According to DFT (PBEsol), tetragonal TiPbO₃ has a hole mass (harmonic mean over directions) of 0.469 m_e, a shear modulus (Hill average) of 46.88 GPa, a Young's modulus (Hill average) of 118.0 GPa, an elastic constant C11 of 250.2 GPa and an elastic constant C12 of 104.6 GPa. As measured, it has a Young's modulus of 81 GPa (298 K), a C11 of 235 GPa (single crystal, Brillouin scattering) and a C12 of 90 GPa (tetragonal).